First-principles data

VWB3 [Cmcm]
functional: DFT-r2SCAN
total magnetic moment: 0.00 μB/formula unit

barium bismuth arsenide (BaBiAs₂) [C2/m]
functional: r2SCAN+rVV10
total magnetic moment per formula unit: 0.00 Bohr magnetons

thallium tantalum selenide [I4̄3m]
functional: r2SCAN+rVV10
total magnetic moment: 0.00 μB/formula unit

Fe₃In intermetallic [Pm3̄m]
functional: rSCAN
magnetic moment per formula unit: 7.60 μB

UTiO5 [C2/c]
functional: DFT-r2SCAN
total magnetic moment: 0.00 μB per formula unit

Sc₃Mn₃Co₁₀Ni₂ intermetallic [Cm]
functional: DFT-r2SCAN
total magnetic moment per formula unit: 27.43 Bohr magnetons

cesium copper cadmium antimonide (Cs₄Cu₃Cd₅Sb₁₅) [R3]
functional: r2SCAN+rVV10
total spin moment per formula unit: 0.00 μB

TiWCo₃Al₃ intermetallic [R3̄m]
functional: DFT-PBEsol
remark: another spin order may be lower
magnetic moment: 1.01 μB/formula unit

lithium aluminum arsenide (Li₃AlAs₂) [Ibam]
functional: r2SCAN+rVV10
magnetic moment: 0.00 μB per formula unit

F2 Mo1 O1 Tl1 [P4/mmm]
functional: LAK
remark: doubtful; another spin order may be lower
total magnetic moment per formula unit: 1.85 μB

cesium thallium iridium fluoride (Cs₂TlIrF₆) [Fm3̄m]
functional: DFT-r2SCAN
total magnetic moment: 0.00 μB per formula unit

Ag2HgSe2 [P21/c]
functional: optB86b-vdW
magnetic moment: 0.00 μB per formula unit

Pd3SnO8 [P21/c]
functional: DFT-r2SCAN
net moment per formula unit: 0.00 μB

Co₃AgCuIn intermetallic [P3m1]
functional: DFT-PBEsol
remark: another spin order may be lower
total magnetic moment: 3.53 μB per formula unit

Fe₄Co₃Pt intermetallic [Cmmm]
functional: DFT-PBEsol
remark: another spin order may be lower
total spin moment per formula unit: 17.10 μB

Ga1 Li1 P2 S6 [P3̄1c]
functional: r2SCAN+rVV10
magnetic moment: 0.00 μB per formula unit

La₄AgZn₃ intermetallic [P4/mmm]
functional: DFT-r2SCAN
total magnetic moment per formula unit: 0.38 Bohr magnetons

zinc-blende GeSi [F-43m]
functional: DFT-HSE06
total magnetic moment: 0.00 μB per formula unit

manganese chromium fluoride (Mn₂CrF₆) [P2₁]
functional: r2SCAN+rVV10
total spin moment per formula unit: 0.00 μB

K2 Na2 O3 [P6̄m2]
functional: DFT-r2SCAN
net moment per formula unit: 0.00 μB

sodium silver telluride (NaAgTe₆) [R3̄m]
functional: r2SCAN+rVV10
net magnetic moment: 0.00 μB/formula unit

manganese tin titanium oxide (Mn₂SnTiO₆) [R3]
functional: PBE+U
total magnetic moment: 0.00 μB per formula unit

zinc thioaluminate [Fd3̄m]
functional: DFT-HSE06
net magnetic moment: 0.00 μB per formula unit

zirconium tetrafluoride [Cmcm]
functional: r2SCAN+rVV10
total spin moment: 0.00 μB per formula unit

lithium silver gold antimonide (Li₄AgAuSb₂) [P4̄m2]
functional: DFT-r2SCAN
net magnetic moment: 0.00 μB/formula unit

barium cobalt sulfide (BaCo₆S₈) [R3̄]
functional: DFT-r2SCAN
total magnetic moment: 0.00 μB per formula unit

palladium chromium tin oxide (PdCrSnO₆) [P4₂nm]
functional: DFT-r2SCAN
magnetic moment per formula unit: 0.00 μB

sodium lead plutonium chloride (Na₂PbPuCl₈) [P2/m]
functional: r2SCAN+U
magnetic moment per formula unit: 4.00 μB

Ca1 O8 S2 Sr1 [Amm2]
functional: r2SCAN+rVV10
magnetic moment: 0.00 μB per formula unit

hafnium vanadium tin sulfide (HfVSn₂S₈) [P3m1]
functional: DFT (LDA)
remark: another spin order may be lower
magnetic moment: 1.00 μB per formula unit

C2 Mg1 O6 Tl2 [R3̄]
functional: r2SCAN+rVV10
total spin moment per formula unit: 0.00 μB

potassium europium tin iodide (K₂EuSnI₆) [C2]
functional: DFT-r2SCAN
total magnetization: 7.0 μB per formula unit